DFT-PBEsol run on In₂Ga₃P₄Sb [R3m], +0.8% biaxial strain in the (0001) plane finished: energy relative to the unstrained cell = 1.358 meV/atom, mean in-plane stress, positive in tension = 1.127 GPa
DFT-r2SCAN run on In2Ga2AsSb3 [R-3m], -0.75% uniaxial strain along [0001] finished: energy relative to the unstrained cell = 0.166 meV/atom, uniaxial stress, positive in tension = -0.326 GPa
PET-OMAD-S (machine-learned potential) run on Cs2CoS2F [P-3m1], +0.75% uniaxial strain along [0001] finished: energy relative to the unstrained cell = 0.340 meV/atom, uniaxial stress, positive in tension = 0.693 GPa
HSEsol run on Sn₇Si [R3m], +1.5% biaxial strain in the (11-20) plane finished: energy relative to the unstrained cell = 4.669 meV/atom, mean in-plane stress, positive in tension = 1.541 GPa
DFT-HSE06 run on Be2BO3H [R-3c], +3% biaxial strain in the (0001) plane (remark: doubtful: two programs disagree under PBEsol) finished: energy relative to the unstrained cell = 21.25 meV/atom
r²SCAN+D3(BJ)-ATM run on Y2AlN3 [Immm], +0.8% biaxial strain in the (010) plane finished: energy relative to the unstrained cell = 2.004 meV/atom, mean in-plane stress, positive in tension = 3.045 GPa
DFT-r2SCAN run on double perovskite MgLa₂GeO₆, +3% uniaxial strain along [11-20] finished: energy relative to the unstrained cell = 7.901 meV/atom, uniaxial stress, positive in tension = 7.215 GPa
DFT (LDA) run on Al₂PAs [P4̄m2], +1.2% uniaxial strain along [001] finished: energy relative to the unstrained cell = 0.762 meV/atom, uniaxial stress, positive in tension = 0.986 GPa
DFT-PBEsol run on In4As3Sb [R3m], -1.5% biaxial strain in the (0001) plane finished: energy relative to the unstrained cell = 4.535 meV/atom, mean in-plane stress, positive in tension = -1.651 GPa
EAM (force field) run on L10 AuCu [P4/mmm], +2% uniaxial strain along [110] (remark: doubtful: it relaxed to a cell whose proportions differ from the given one's by over 8%) finished: energy relative to the unstrained cell = 1.012 meV/atom, uniaxial stress, positive in tension = 1.116 GPa
OFR2 run on ScAlN2 [P3m1], +2% biaxial strain in the (11-20) plane, other dimensions held finished: energy relative to the unstrained cell = 10.24 meV/atom, mean in-plane stress, positive in tension = 6.820 GPa
DFT-PBEsol run on Pb₃SnS₄ [R3̄m], +1.2% biaxial strain in the (0001) plane finished: energy relative to the unstrained cell = 1.838 meV/atom, mean in-plane stress, positive in tension = 0.967 GPa
DFT-PBEsol run on Sr₄HfPbO₈ [P2/m], +2.25% shear strain between [001] and [010] finished: energy relative to the unstrained cell = 1.460 meV/atom, shear stress = 1.386 GPa
SevenNet-l3i5 (machine-learned potential) run on VSn [P6/mmm], +2% biaxial strain in the (10-10) plane finished: energy relative to the unstrained cell = 8.418 meV/atom, mean in-plane stress, positive in tension = 3.364 GPa
SevenNet-l3i5 (machine-learned potential) run on Ca₄GeTe₂S₃ [C2], -2.4% uniaxial strain along [100] finished: energy relative to the unstrained cell = 3.204 meV/atom, uniaxial stress, positive in tension = -1.593 GPa
DFT (LDA) run on CuPb₂As₃ [Cc], +3% biaxial strain in the (010) plane (remark: doubtful) finished: energy relative to the unstrained cell = 13.41 meV/atom
rVV10 run on LaH₂I [R3̄m], +4.5% shear strain between [11-20] and [1-100] finished: energy relative to the unstrained cell = 4.656 meV/atom, shear stress = 1.577 GPa
vdW-DF2 run on Ca₂HfTiO₆ [I4/m], +1.6% uniaxial strain along [100] finished: energy relative to the unstrained cell = 1.831 meV/atom, uniaxial stress, positive in tension = 3.020 GPa
MACE-MPA-0 (machine-learned potential) run on Nb₂Pd [I4/mcm], -0.8% biaxial strain in the (001) plane finished: energy relative to the unstrained cell = 2.256 meV/atom, mean in-plane stress, positive in tension = -2.582 GPa
PET-OMAD-S (machine-learned potential) run on Hf3TiN2 [Amm2], -0.5% biaxial strain in the (001) plane finished: energy relative to the unstrained cell = 0.853 meV/atom, mean in-plane stress, positive in tension = -1.791 GPa
rVV10 run on ZrW2S5Se [Cm], +2.25% biaxial strain in the (001) plane (remark: doubtful) finished: energy relative to the unstrained cell = 6.946 meV/atom
SevenNet-0 (machine-learned potential) run on bromellite (BeO), +1.2% uniaxial strain along [1-100] finished: energy relative to the unstrained cell = 1.085 meV/atom, uniaxial stress, positive in tension = 4.081 GPa
DFT-PBEsol run on Y₂Au₃Si [Pmm2], +0.5% biaxial strain in the (100) plane (remark: doubtful) finished: energy relative to the unstrained cell = 0.944 meV/atom
DFT-PBEsol run on hexagonal WSi₂, -1% uniaxial strain along [0001] finished: energy relative to the unstrained cell = 1.553 meV/atom, uniaxial stress, positive in tension = -3.707 GPa